First-principles data

Q: What does r²SCAN+rVV10 give for Ag2SnTeSe2 [Cmc2_1, No. 36]?
A: The mean force-constant self-term for Ag is 49 N/m, the mean force-constant self-term for Sn is 163 N/m, the mean force-constant self-term for Te is 101 N/m and the mean force-constant self-term for Se is 114 N/m.

Task: estimate the r2SCAN meta-GGA result for CeMgPN [R-3m, No. 166].
Answer: electron DOS mass mde 8.5 m₀, Nc at room temperature 6.2e+20 cm^-3, spacing of the two lowest CBs 0.09 eV, mh 2.0 m₀, DOS effective mass m*_DOS (holes) 3.7 m₀ and NV (300 K) 1.8e+20 cm^-3